crystal & symmetry & case & method & remark & result \\
\hline
Au2PdSn & I-4m2 & - & r²SCAN & - & volume 17.8 Å³/atom \\
Pd$_{3}$VSe$_{4}$ & P$\bar{4}$3m, cubic & - & mBEEF & - & density of states within about 0.2 eV of the Fermi level 1.019 states/eV per atom \\
NaVNH$_{3}$O$_{3}$ & P6$_{3}$, hexagonal & - & r²SCAN & - & mean electron mass 29.00 m_e \\
ZnIrSr$_{3}$ & Pmmn, orthorhombic & - & r²SCAN & - & absorption of a small sphere in water (400 to 700 nm) 24 μm²/μm³; absorption of a small sphere in water (700 to 1350 nm) 10 μm²/μm³ \\
MgYSi & P$\bar{6}$2m, hexagonal & - & r²SCAN & - & nearest neighbours (Mg–Si) 2.79 Å; nearest neighbours (Y–Si) 2.95 Å \\
NiMgB$_{4}$ & Cmmm, orthorhombic & - & r²SCAN & - & energy of formation -0.17 eV/atom \\
CrS & P6$_{3}$/mmc, hexagonal & +1.2% biaxial strain in the (0001) plane & LDA & - & energy relative to the unstrained cell 0.988 meV/atom; mean in-plane stress, positive in tension 1.188 GPa \\
MoVZr & Imma, orthorhombic & - & r²SCAN & - & log moment slope with log volume 9.46; hydrostatic bulk modulus 165 GPa \\
YIrBN & P4/nmm & 193Ir Mössbauer spectrum & r²SCAN & - & isomer shift against Ir metal (Ir) 0.79 mm/s \\
SnCuLa$_{2}$ & P2$_{1}$/m, monoclinic & - & r²SCAN & - & states at Fermi level with spin-orbit coupling 0.59 per eV per atom \\
ordered ZnSnSb$_{0.5}$As$_{1.5}$ & C2, monoclinic & - & r2SCAN+rVV10 shifted to the HSE06 gap & - & refractive index at long wavelengths 3.71; electronic permittivity 13.8; refractive index at 589 nm 4.51; birefringence at long wavelengths 0.222; birefringence at 589 nm 0.388; onset of direct absorption at 1 per μm 0.65 eV \\
C$_{4}$H$_{8}$AsOPS$_{2}$ & P$\bar{1}$, triclinic & - & r2SCAN+rVV10 & - & elastic constant (C45) -1.9 GPa; elastic constant (C46) 2.6 GPa; elastic constant (C56) 3.0 GPa \\
Ta$_{3}$GdO$_{9}$ & P2$_{1}$/m, monoclinic & - & r²SCAN & - & shear modulus 93 GPa; Young's modulus 230 GPa \\
Zn$_{2}$SrSb$_{2}$(10$\bar{1}$1) surface & P$\bar{3}$m1, trigonal & - & r²SCAN & - & surface energy 0.33 J/m2 \\
Pt5Cu4 & P1 & neutral Pt vacancy (site 2 of 5), 36-atom cell & r²SCAN & - & density of states within about 0.4 eV of the Fermi level 0.759 states/eV per atom \\
C$_{9}$H$_{24}$CoNP$_{2}$S & P$\bar{1}$, triclinic & - & r2SCAN+rVV10 & - & electrons per atom (filled shells, N 2p) 3.7; band centre from the valence band top (filled shells, N 2p) -4.81 eV; electrons per atom (filled shells, H 1s) 0.6; band centre from the valence band top (filled shells, H 1s) -5.58 eV; electrons per atom (filled shells, Co 3d) 7.7; band centre from the valence band top (filled shells, Co 3d) -0.99 eV \\
ScBC & Cmcm, orthorhombic & - & r²SCAN & - & shear modulus 105 GPa; Young's modulus 257 GPa \\
Al$_{3}$YN$_{4}$ & Cm, monoclinic & nitrogen vacancy, site 2a at 0.57 0 0.27 & r2SCAN with HSE06 band edges & further charges may be stable & zero phonon line (electron capture at charge +2) 2.13 eV; relaxation energy (electron capture at charge +2) 0.82 eV; mean phonon energy (electron capture at charge +2) 47 meV; lower bound on the Huang Rhys factor (electron capture at charge +2) 17.4; classical barrier to nonradiative capture (electron capture at charge +2) 0.52 eV; emission peak if radiative (electron capture at charge +2) 1.31 eV \\
monoclinic NbAlO$_{4}$ & - & titanium dopant on a niobium site & r2SCAN with HSE06 band edges & further charges may be stable & zero phonon line (electron capture at charge 0) 3.18 eV; relaxation energy (electron capture at charge 0) 1.26 eV; mean phonon energy (electron capture at charge 0) 64 meV; lower bound on the Huang Rhys factor (electron capture at charge 0) 19.7; classical barrier to nonradiative capture (electron capture at charge 0) 0.74 eV; emission peak if radiative (electron capture at charge 0) 1.92 eV \\
hexagonal PrO$_{3}$H$_{3}$ & - & valence-band holes & HSE06 & - & Seebeck coefficient at 300 K (doping 1e+18 per cm³) 537 μV/K; Seebeck coefficient at 300 K (doping 1e+19 per cm³) 340 μV/K; Seebeck coefficient at 300 K (doping 1e+20 per cm³) 159 μV/K; Seebeck coefficient at 300 K (doping 1e+21 per cm³) 60 μV/K \\
langbeinite-type K$_{2}$Ni$_{2}$S$_{3}$O$_{12}$ & - & - & r2SCAN+U & - & highest phonon frequency 1243 cm-1; highest longitudinal phonon frequency at gamma 1243 cm-1; mean phonon frequency 463 cm-1; Debye temperature of the mean phonon frequency 888 K; widest phonon gap 368 cm-1; zero point energy 86.1 meV/atom \\
Sc$_{2}$MgI$_{6}$ & C2/m, monoclinic & - & r2SCAN+rVV10 shifted to the HSE06 gap & - & refractive index at long wavelengths 3.30; electronic permittivity 10.9; refractive index at 589 nm 2.33; birefringence at long wavelengths 2.151; birefringence at 589 nm 1.225; onset of direct absorption at 1 per μm 0.47 eV \\
AuPd$_{2}$Ba$_{4}$ & I$\bar{4}$2d, tetragonal & - & r²SCAN & - & states at Fermi level with spin-orbit coupling 0.60 per eV per atom \\
Sr2ThS4 & Cmmm & - & PBEsol & - & lowest optical phonon at the zone centre (negative if imaginary) 47.12 cm⁻¹; mean electronic relative permittivity 4.598; long-wavelength refractive index (mean over directions) 2.144 \\